Calculated properties

Within PBEsol, CoNi (Pnma) is found to have a cell volume of 83.23 Å³ and a number of formula units Z of 4.
SrMoS4 (I41/a) was studied in PBEsol, where its conventional cell volume (Z = 4) equals 602.7 Å³ and its volume per atom equals 25.11 Å³.
C3Si (R3m) was studied in Tersoff (force field), where its cell volume (hexagonal axes, 12 atoms) equals 106.6 Å³.
Within r2SCAN, ternary skutterudite Rh2Ge3S3 (R-3) is found to have a volume of the conventional unit cell (hexagonal axes) of 1725 Å³ and a number of atoms in the cell of 96.
Within HSE06, InSb is found to have a conventional cell volume of 280.6 Å³, a number of formula units Z of 4 and a volume per atom of 35.07 Å³.
Within r2SCAN, PtZn2Al (P4/mmm) is found to have a volume of the conventional unit cell (4 atoms) of 56.71 Å³.
ZnMoTeO6 (P21212) was studied in r²SCAN+D4, where its conventional cell volume (18 atoms) equals 233.5 Å³.
Within PET-OMat-S (machine-learned potential), Cu3O4 (Fd-3m) is found to have a unit-cell volume (Z = 8) of 575.3 Å³.
TaVN2 (P321) was studied in SG4, where its unit cell volume equals 122.9 Å³, its number of atoms in the cell equals 12 and its volume per atom equals 10.24 Å³.
Sr2Pd4As3Bi (P-4m2) was studied in PET-MAD-S 1.6 (machine-learned potential), where its unit-cell volume (Z = 1) equals 211.8 Å³.
Zr3Bi2Sb (Cmcm) was studied in r2SCAN, where its cell volume (24 atoms) equals 595.2 Å³.
Within PBEsol, MgSb2TiS6 (R3) is found to have a volume of the conventional unit cell (hexagonal axes) of 646.7 Å³, a number of formula units Z of 3 and a volume per atom of 21.56 Å³.
Sr4AlTaO8 (C2/m) was studied in r2SCAN, where its cell volume V equals 382.6 Å³ and its number of atoms in the cell equals 28.
Within PET-OMat-S (machine-learned potential), ordered PbSnSe0.5Te0.25S1.25 (Pm) is found to have a conventional cell volume of 450.2 Å³ and a number of atoms in the cell of 16.
Li4Mn3O8 (F222) was studied in r²SCAN+U, where its unit cell volume (Z = 4) equals 516.6 Å³.
Within r2SCAN, Ca6TaSO7 (F-43m) is found to have a conventional cell volume (60 atoms) of 937.5 Å³.
Ga3AlSb4 (R3m) was studied in LDA, where its conventional cell volume (hexagonal axes) equals 673.6 Å³, its number of formula units Z equals 3 and its volume per atom equals 28.07 Å³.
Within GFN1-xTB (tight binding), wurtzite GaP is found to have a cell volume of 90.14 Å³ and a number of formula units Z of 2.
Fe2ZnSi (P4/mmm) was studied in PET-OMat-S (machine-learned potential), where its unit cell volume (4 atoms) equals 45.78 Å³.
Within r²SCAN+rVV10, B4O3N2 (C2/c) is found to have a unit cell volume of 329.0 Å³ and a number of formula units Z of 4.
K2SnSeTe (P21/m) was studied in PET-OMAD-S (machine-learned potential), where its unit cell volume (Z = 2) equals 383.4 Å³.
Ta3Mo2WB6 (C2) was studied in LDA, where its cell volume V (24 atoms) equals 250.5 Å³.
La2Pd2O7 (Fd-3m) was studied in r2SCAN, where its unit cell volume (Z = 8) equals 1161 Å³ and its volume per atom equals 13.19 Å³.
Within PBE, In (P63/mmc) is found to have a cell volume (4 atoms) of 110.1 Å³.
Within r2SCAN, LiYS2 (I41/amd) is found to have a cell volume V (16 atoms) of 329.8 Å³.
Within PET-OMat-S (machine-learned potential), Ru5CuGa4 (P4/mmm) is found to have a volume of the unit cell (Z = 1) of 137.3 Å³ and a volume per atom of 13.73 Å³.
NiSnAs2 (R3m) was studied in PBE, where its cell volume V (hexagonal axes, 12 atoms) equals 282.0 Å³ and its volume per atom equals 23.50 Å³.
PtCu2 (Immm) was studied in PBEsol, where its unit cell volume (6 atoms) equals 76.32 Å³ and its volume per atom equals 12.72 Å³.
Within PET-OMat-S (machine-learned potential), PdPb (Pnma) is found to have a unit cell volume of 175.0 Å³ and a number of atoms in the cell of 8.
ZrTaC2 (Pmm2) was studied in PBEsol, where its volume of the unit cell equals 141.1 Å³ and its number of formula units Z equals 3.
Within MACE-MPA-0+D3(BJ) (machine-learned potential), MgTe (R-3m) is found to have a unit cell volume (hexagonal axes, 12 atoms) of 385.2 Å³.
Within PBEsol, α-PbO2-type SnO2 (Pbcn) is found to have a volume of the conventional unit cell (12 atoms) of 143.6 Å³ and a volume per atom of 11.97 Å³.